When ErFeB4 (space group Pbam) is calculated with r2SCAN (remark: 4f moments left out), the log-log slope of magnetic moment versus volume is 2.88 and the B is 202 GPa.
We ran r2SCAN on CeCo₂Ge₂ (space group I4/mmm) and found that its log-log slope of magnetic moment versus volume is 2.11 and its B is 110 GPa.
We ran r2SCAN on TiV (space group Pm) and found that its log-log slope of magnetic moment versus volume is 1.84 and its B is 111 GPa.
When La₅Zn (space group P4/mmm) is calculated with r2SCAN, the log-log slope of magnetic moment versus volume is 1.75 and the B is 28.9 GPa.
We ran r2SCAN on FeCoB (space group Fmmm) and found that its log-log slope of magnetic moment versus volume is 0.78 and its B is 260 GPa.
We ran r2SCAN on HfCoNi₂ (space group P4/mmm) and found that its log-log slope of magnetic moment versus volume is 1.77 and its B is 193 GPa.
When ScRh₂Sn (space group Fm3̄m) is calculated with r2SCAN, the log-log slope of magnetic moment versus volume is 2.97 and the B is 169 GPa.
We ran r2SCAN on MnNi7As2 (space group I4/mmm) and found that its log-log slope of magnetic moment versus volume is 1.52 and its B is 169 GPa.